DFT results

formula	space group	theory	calculated onset above band gap [eV]	onset of direct absorption at 10 per μm [eV]	direct absorption at 589 nm [per μm]	efficiency of an ideal solar cell 0.5 μm thick by direct absorption [%]
RbBaAs	Pnma	r2SCAN+rVV10 shifted to the HSE06 gap	0.46	2.54	0.85	15.0
BaCa2PtO5	Immm	r2SCAN shifted to the HSE06 gap	1.28	3.71	0.00	5.0
CsMn2GeCl8	P-3	r2SCAN+U+rVV10 shifted to the HSE06 gap	0.93	2.25	4.0	10.2
CsCr(AsO4)2	C2/m	r2SCAN+U shifted to the HSE06 gap	0.20	1.51	20	27.0
LiTl2PaS4	P2/m	r2SCAN+rVV10 shifted to the HSE06 gap	0.87	3.08	0.00	6.5
Cs2PdBr4Cl2	I4/mmm	r2SCAN+rVV10 shifted to the HSE06 gap	0.79	2.39	0.17	11.2
Li2SrSnSe4	I-42m	r2SCAN+rVV10 shifted to the HSE06 gap	0.71	3.53	0.00	2.4
Fe3Cr2Ti(PO4)6	P1	r2SCAN+U shifted to the HSE06 gap	0.10	4.34	0.0060	18.3
Rb2BiCo3F12	C2/m	r2SCAN+U shifted to the HSE06 gap	0.78	2.88	0.00	9.5
AlSe	C2/m	r2SCAN+rVV10 shifted to the HSE06 gap	0.43	3.19	0.00	8.1
Bi2TeSI2	Pm	r2SCAN shifted to the HSE06 gap + SOC	0.21	1.44	19	25.4
KGa3	I-4m2	r2SCAN shifted to the HSE06 gap	0.12	0.89	50	16.4